First-principles data

Crystal; Space group; Theory; Result
BaSrMgS₃; Pnma, no. 62; r2SCAN+rVV10; "first-neighbor distance r(Mg–S) 2.40 Å; first-neighbor distance r(Sr–S) 3.08 Å; first-neighbor distance r(Ba–S) 3.11 Å"
La₄AsTe₂Se; P2/m, no. 10; r2SCAN+rVV10; "first-neighbor distance r(La–As) 3.01 Å; first-neighbor distance r(La–Se) 3.05 Å; first-neighbor distance r(La–Te) 3.25 Å"
Sr₂Pt₃Al₉; C2/c, no. 15; r2SCAN; "first-neighbor distance r(Pt–Al) 2.62 Å; first-neighbor distance r(Sr–Al) 3.10 Å"
La₃ZrP₅; P6₃/mcm, no. 193; r2SCAN; "first-neighbor distance r(Zr–P) 2.66 Å; first-neighbor distance r(La–P) 2.98 Å; closest P–P contact distance 3.00 Å"